Computed values

Cl_i at the Ti(0001)/4H-SiC(0001) interface, 3.05 × 10¹⁴ atoms per square centimeter by r2SCAN (remark: a lone dopant may differ; an idealized interface; this method failed its lab check on Si and Ge) -> Schottky barrier height change for electrons relative to the clean interface 0.02 eV
Ge_Ga at the Pd(001)/GaN(0001) interface, 0.71 × 10¹⁴ atoms per square centimeter by r2SCAN (remark: an idealized interface; this method failed its lab check on Si and Ge) -> Schottky barrier height change for electrons relative to the clean interface -0.04 eV